Pb2SeTe [R-3m, rhombohedral] was studied in CHGNet 0.3.0 (machine-learned potential), where its conventional cell volume (hexagonal axes) equals 784.5 Å³, its number of atoms in the cell equals 24 and its volume per atom equals 32.69 Å³. Within DFT-r2SCAN, NaLiAu [Fmmm, orthorhombic] is found to have a cell volume (Z = 8) of 514.1 Å³. SrAuPdSi2 [I-4m2] was studied in DFT-r2SCAN, where its unit cell volume equals 191.0 Å³ and its number of atoms in the cell equals 10. Al2B4SbPAs4 [Cm, monoclinic] was studied in DFT-r2SCAN, where its unit cell volume (24 atoms) equals 405.5 Å³ and its volume per atom equals 16.89 Å³. H2MnOCl2 [Pnma, orthorhombic] was studied in DFT-HSE06, where its unit-cell volume equals 396.8 Å³ and its number of formula units Z equals 4. Ba4SrFe3O12 [Im-3m, cubic] was studied in r2SCAN+U, where its volume of the unit cell equals 548.0 Å³ and its number of formula units Z equals 2. Within HISS, SrCaIr4Ge4 [Cmmm, orthorhombic] is found to have a cell volume (20 atoms) of 362.4 Å³. Within PET-OMat-S+D3(BJ) (machine-learned potential), Mg2Cd3S3Te2 [R3m, rhombohedral] is found to have a unit cell volume (hexagonal axes) of 832.8 Å³ and a number of atoms in the cell of 30.